DFT results

[r²SCAN+SOC] Zr4PdAu [#123]: volume per atom = 20.6 Å^3/atom
[r²SCAN+rVV10] MgHg3Se4 [P-43m]: K/G = 3.91, longitudinal wave velocity = 3.18 km/s, transverse acoustic velocity = 1.39 km/s, vm = 1.57 km/s, TD = 153 K, minimal lattice thermal conductivity (k_min) = 0.36 W/m-K
[HSE] tetragonal barium metatitanate [#99], Fe_Ti defect (remark: By its imaginary polar vibration the perfect crystal would distort at 0 K, and these numbers are for the undistorted form): PL band width W(300 K) for hole capture by the -2 state = 0.66 eV
[r²SCAN] Mg2Ta2Ir3 [#166]: G = 73.3 GPa, Young's modulus = 190 GPa, Poisson's ratio (μ) = 0.29, mass density = 13.3 g/cm3, bulk modulus of elasticity = 147 GPa, Ranganathan–Ostoja-Starzewski anisotropy index = 0.46
[r²SCAN+U] Sm2MnTiO6 [#14], evaluated at temperature T = 600 K: third-order anharmonic force in classically sampled thermal configurations as a percent of the harmonic force = 21, Γ_4ph as a percentage of Γ_total for heat-carrying phonons = 15, wave-like tunneling share of κL in percent = 30
[r²SCAN with HSE06 band edges] alpha-P3N5 [C2/c], S on N's site, site 4a at 0 0 0, in equilibrium with the phases into which the crystal would decompose: defect formation enthalpy with the Fermi energy at midgap = 2.31 eV
[r²SCAN+rVV10 with HSE06 band edges] tetragonal Ag2BaGeS4(110) on a cubic HfO2(111) substrate: VBO (Ag2BaGeS4 − HfO2) = 2.75 eV, CBO (Ag2BaGeS4 − HfO2) = -1.05 eV
[r²SCAN] LaYSi2 [#38]: volume per atom = 23.9 Å^3/atom
[HSE] SiO2 [I-42d], Fe substituting for Si, 6.25% Fe (remark: doubtful): computed largest Eg near the Fermi energy = 2.359 eV [observed: undoped SiO2 (phase not stated): band gap = 9.0 eV (indirect)]
[r²SCAN] Y4IrPd2 [#166]: average QTAIM atomic volume of Y = 17.0 Å³, average QTAIM atomic volume of Ir = 29.5 Å³, average QTAIM atomic volume of Pd = 33.8 Å³
[r²SCAN] Ca2ScPt7Ge3 [I-4m2]: G = 45.3 GPa, Young's modulus = 123 GPa, Poisson's ratio (μ) = 0.35, mass density = 12 g/cm3, bulk modulus of elasticity = 140 GPa, Ranganathan–Ostoja-Starzewski anisotropy index = 0.24
[r²SCAN] BaLaPt2 [#123]: Pt 5d electron count per atom (filled states) = 9.2, centre of gravity of the occupied Pt 5d states with respect to the Fermi energy = -2.99 eV
[r²SCAN] ScMn6Sn4Ge2 [Amm2]: electric field gradient (EFG) Vzz at scandium nuclei = -1.15 ×10²¹ V/m², quadrupole asymmetry parameter for scandium = 0.26, magnitude of e²qQ/h at the Sc site = 6.11 MHz, highest-frequency Sc NQR line = 1.30 MHz
[TASK] GdTaO4 (gadolinium orthotantalate) [#13], -2% biaxial strain parallel to (001): largest local spin magnetic moment μ_spin = 6.745 μB
[r²SCAN shifted to the HSE06 gap] Ac2OsO6 [#14]: computed absorption edge offset above Eg = 0.08 eV, lowest photon energy with direct absorption coefficient α_dir ≥ 10 μm⁻¹ = 1.67 eV, direct absorption coefficient at 589 nm = 0.19 per μm, ideal solar cell efficiency for a 0.5 μm thick absorber with direct absorption only = 20.4 %
[LDA] Pd2AuBi4 [#166], (10-11) face, thickness t = 11.8 Å: computed energy band gap = 0.00 eV